DFT results

The point defect Al_{Ge} in topaz-type Al2GeO4F2 was studied in r2SCAN with HSE06 band edges (remark: further charges may be stable), where its (0/-) level relative to the valence band maximum equals 2.29 eV and its (0/-) level's depth below the conduction band minimum equals 4.18 eV.
Within HSE, Mn on In's site in Ba2BiInSe5 (Cmc21) is found to have a (0/-) level relative to the valence band maximum of 0.23 eV and a (0/-) level's depth below the conduction band minimum of 1.55 eV.
Within r2SCAN+rVV10 with HSE06 band edges, the point defect Al_{Mg} in tetragonal ordered Mg0.2Cd0.8Se (I-4) is found to have a (+/0) level relative to the valence band maximum of 1.92 eV and a (+/0) level's depth below the conduction band minimum of 0.02 eV.
The point defect Va_{Se} in rhombohedral AlZnPSe (R3m) was studied in DD-RSH-CAM (remark: further charges may be stable), where its (2+/0) level relative to the valence band maximum equals 1.35 eV, its (2+/0) level's depth below the conduction band minimum equals 1.87 eV, its (0/-) level relative to the valence band maximum equals 2.67 eV, its (0/-) level's depth below the conduction band minimum equals 0.55 eV, its (-/2-) level relative to the valence band maximum equals 2.72 eV and its (-/2-) level's depth below the conduction band minimum equals 0.49 eV.
The point defect S_{i} in orthorhombic ordered MgSe0.8S0.2 (Immm) was studied in r2SCAN with HSE06 band edges, where its (+/0) level relative to the valence band maximum equals 0.20 eV and its (+/0) level's depth below the conduction band minimum equals 2.50 eV.
The point defect Va_{Zn} in orthorhombic ZnCaSrP2 (Cmc2_1) was studied in DD-RSH-CAM, where its (2+/2-) level relative to the valence band maximum equals 0.31 eV and its (2+/2-) level's depth below the conduction band minimum equals 0.91 eV.
Within r2SCAN with HSE06 band edges, the point defect Fe_{Hf} in orthorhombic HfO2 (Pca2_1) is found to have a (+/0) level relative to the valence band maximum of 1.12 eV, a (+/0) level's depth below the conduction band minimum of 4.97 eV, a (0/-) level relative to the valence band maximum of 1.30 eV, a (0/-) level's depth below the conduction band minimum of 4.79 eV, a (-/2-) level relative to the valence band maximum of 3.60 eV and a (-/2-) level's depth below the conduction band minimum of 2.48 eV.
N on S's site in YMgInS4 (Imma) (site 8i at 0.24 0.25 0.01) was studied in r2SCAN with HSE06 band edges (remark: further charges may be stable), where its (3+/-) level relative to the valence band maximum equals 0.59 eV and its (3+/-) level's depth below the conduction band minimum equals 1.13 eV.
The point defect F_{O} in orthorhombic HTeO3 (Pna2_1) (site at 0.05 0.55 0.41, multiplicity 4, Wyckoff letter a) was studied in HSE, where its (+/-) level relative to the valence band maximum equals 2.55 eV and its (+/-) level's depth below the conduction band minimum equals 1.41 eV.
Al on B's site next to a vacancy of B in h-BN (P63/mmc) was studied in HSE (remark: Al_B–v_B(0) has rearranged away from the named sites), where its (0/-) level relative to the valence band maximum equals 2.94 eV and its (0/-) level's depth below the conduction band minimum equals 2.62 eV.
Ca on Y's site in YF3 (P-3c1) was studied in DD-RSH-CAM (remark: further charges may be stable), where its (0/-) level relative to the valence band maximum equals 3.12 eV and its (0/-) level's depth below the conduction band minimum equals 10.32 eV.
Within r2SCAN+rVV10 with HSE06 band edges, the point defect Co_{Sn} in hexagonal SnCuLa3Se7 (P6_3) is found to have a (+/0) level relative to the valence band maximum of 0.22 eV, a (+/0) level's depth below the conduction band minimum of 1.96 eV, a (0/-) level relative to the valence band maximum of 0.49 eV, a (0/-) level's depth below the conduction band minimum of 1.69 eV, a (-/2-) level relative to the valence band maximum of 0.92 eV and a (-/2-) level's depth below the conduction band minimum of 1.26 eV.
Within r2SCAN with HSE06 band edges, the point defect I_{Se} in monoclinic RuAsSe (P2_1) (site at 0.35 0.88 0.88, multiplicity 2, Wyckoff letter a) (remark: further charges may be stable) is found to have a (+/0) level relative to the valence band maximum of 1.64 eV and a (+/0) level's depth below the conduction band minimum of 0.05 eV.
La on Hg's site in AgHg2GaS4 (I-42m) was studied in r2SCAN with HSE06 band edges, where its (+/0) level relative to the valence band maximum equals 1.18 eV and its (+/0) level's depth below the conduction band minimum equals 0.01 eV.
The point defect Se_{i} in trigonal ordered MgTe0.5Se0.5 (P3m1) was studied in r2SCAN+rVV10 with HSE06 band edges, where its (+/0) level relative to the valence band maximum equals 0.52 eV, its (+/0) level's depth below the conduction band minimum equals 2.15 eV, its (0/2-) level relative to the valence band maximum equals 1.57 eV and its (0/2-) level's depth below the conduction band minimum equals 1.10 eV.
Within HSE, S vacancy in kesterite Ag2ZnGeS4 (I-4) is found to have a (2+/0) level relative to the valence band maximum of 0.66 eV and a (2+/0) level's depth below the conduction band minimum of 1.49 eV.
The point defect Y_{Sr} in monoclinic TaMgLaSrO6 (Pc) was studied in r2SCAN with HSE06 band edges (remark: further charges may be stable), where its (+/0) level relative to the valence band maximum equals 4.83 eV and its (+/0) level's depth below the conduction band minimum equals 0.97 eV.
N on O's site in ScTiSbO6 (P-31c) was studied in HSE, where its (0/-) level relative to the valence band maximum equals 2.25 eV and its (0/-) level's depth below the conduction band minimum equals 2.19 eV.
Within HSE, Se on Br's site in SrBiO2Br (Cmcm) is found to have a (+/0) level relative to the valence band maximum of 0.58 eV, a (+/0) level's depth below the conduction band minimum of 3.68 eV, a (0/-) level relative to the valence band maximum of 1.17 eV and a (0/-) level's depth below the conduction band minimum of 3.08 eV.
Within r²SCAN, the point defect Ti_{i} in amorphous La2O3 (site average) (remark: the same calculation in HSE06 failed its lab check; a learned potential made the glass) is found to have a (2+/0) level relative to the valence band maximum of 3.26 eV.
Within DD-RSH-CAM, the point defect Si_{Ga} in tetragonal GaAg2BO4 (I-4) is found to have a (+/0) level relative to the valence band maximum of 3.17 eV and a (+/0) level's depth below the conduction band minimum of 0.04 eV.
Within r2SCAN with HSE06 band edges, the point defect N_{O} in monoclinic Ga2O3 (Wyckoff site 4i, x = 0.5, y = 0, z = 0.76) is found to have a (+/0) level relative to the valence band maximum of 1.38 eV, a (+/0) level's depth below the conduction band minimum of 2.80 eV, a (0/-) level relative to the valence band maximum of 3.02 eV and a (0/-) level's depth below the conduction band minimum of 1.16 eV. Measurements on Ga2O3 (β, C2/m) find a defect level above the valence band of 0.165 eV (film, for N, acceptor).
Within r2SCAN with HSE06 band edges, interstitial Be in Cd3BeS4 (I-42m) (remark: further charges may be stable) is found to have a (2+/+) level relative to the valence band maximum of 2.56 eV, a (2+/+) level's depth below the conduction band minimum of 0.14 eV, a (+/0) level relative to the valence band maximum of 2.67 eV and a (+/0) level's depth below the conduction band minimum of 0.04 eV.
The point defect Va_{F} in trigonal SnB2O3F2 (P31m) was studied in r2SCAN+rVV10 with HSE06 band edges (remark: further charges may be stable), where its (+/-) level relative to the valence band maximum equals 4.05 eV and its (+/-) level's depth below the conduction band minimum equals 1.75 eV.
Within HSE, the point defect Si_{Sc} in amorphous Sc2O3 (site average) (remark: this method failed its lab check; a learned potential made the glass) is found to have a (+/-) level relative to the valence band maximum of 4.75 eV and a (+/-) level's depth below the conduction band minimum of 0.73 eV.
Within HSE, the point defect N_{O} in orthorhombic Li2GeO3 (Cmc2_1) (site at 0 0.37 0.86, multiplicity 4, Wyckoff letter a) (remark: further charges may be stable) is found to have a (0/-) level relative to the valence band maximum of 2.39 eV and a (0/-) level's depth below the conduction band minimum of 3.28 eV.
The point defect Va_{O} in monoclinic Ca2Ge3O8 (C2/m) (on the 8j site with fractional coordinates 0.1, 0.22, 0.89) was studied in r2SCAN with HSE06 band edges (remark: further charges may be stable), where its (2+/0) level relative to the valence band maximum equals 2.86 eV and its (2+/0) level's depth below the conduction band minimum equals 2.20 eV.
Within DD-RSH-CAM, the point defect Va_{S} in tetragonal MgAg2GeS4 (I-4) (remark: further charges may be stable) is found to have a (2+/0) level relative to the valence band maximum of 1.18 eV and a (2+/0) level's depth below the conduction band minimum of 1.90 eV.
The point defect Ge_{P} in trigonal Ir2CaP2 (P3_221) was studied in HSE, where its (0/-) level relative to the valence band maximum equals 0.00 eV and its (0/-) level's depth below the conduction band minimum equals 0.72 eV.
The point defect S_{i} in orthorhombic Cu2SiS3 (Cmc2_1) was studied in r2SCAN with HSE06 band edges (remark: further charges may be stable), where its (0/2-) level relative to the valence band maximum equals 1.69 eV and its (0/2-) level's depth below the conduction band minimum equals 0.70 eV.
Within DD-RSH-CAM, Ag vacancy in Ag2CdSiTe4 (I-42m) is found to have a (0/-) level relative to the valence band maximum of 0.04 eV and a (0/-) level's depth below the conduction band minimum of 1.28 eV.
The point defect O_{i} in orthorhombic RbMoO6I (Pna2_1) was studied in r2SCAN with HSE06 band edges, where its (2+/+) level relative to the valence band maximum equals 1.42 eV, its (2+/+) level's depth below the conduction band minimum equals 2.34 eV, its (+/0) level relative to the valence band maximum equals 1.70 eV, its (+/0) level's depth below the conduction band minimum equals 2.06 eV, its (0/2-) level relative to the valence band maximum equals 2.28 eV and its (0/2-) level's depth below the conduction band minimum equals 1.47 eV.